Computed values

## PbSi₂O₆ (P3̄1m), bands: hse06, direction: fastest, kelvin: 300, field: 100, length: 50
ensemble Monte Carlo (on r2SCAN's valleys corrected by HSE06) results
electron mobility parallel to the electric field (Monte Carlo): 330 cm² V⁻¹ s⁻¹